{"formula": "Y6Ru4AgAu", "sg": "I4/mmm", "xc": "vdW-DF3-opt1", "unit-cell volume [Å³]": 487.0, "number of formula units Z": 2, "volume per atom [Å³]": 20.29}
{"formula": "CuPtO2", "sg": "I-4m2", "xc": "r²SCAN+U", "unit-cell volume (128 atoms) [Å³]": 1518}
{"formula": "B2 ScCu", "xc": "PET-OMATPES (a learned potential that was trained on r²SCAN), at its own relaxed structure and not DFT's", "unit-cell volume (Z = 1) [Å³]": 34.10}
{"formula": "Cs4Ca3H10", "sg": "I4/mmm", "xc": "r2SCAN", "unit-cell volume (34 atoms) [Å³]": 716.0, "volume per atom [Å³]": 21.06}
{"formula": "Ca2Cu3Zn2", "sg": "Cmcm", "xc": "r²SCAN+rVV10", "unit-cell volume (28 atoms) [Å³]": 510.7, "volume per atom [Å³]": 18.24}
{"formula": "TiNb2", "sg": "I4/mmm", "xc": "PBEsol", "remark": "doubtful: it relaxed to a cell whose proportions differ from the given one's by over 8%", "unit-cell volume (6 atoms) [Å³]": 102.7}
{"formula": "Lu2C3N6", "sg": "R32", "xc": "TPSSh", "unit-cell volume (hexagonal axes, 33 atoms) [Å³]": 484.1, "volume per atom [Å³]": 14.67}
{"formula": "NbPdZn2", "sg": "P4/mmm", "xc": "r2SCAN", "unit-cell volume (Z = 8) [Å³]": 477.1}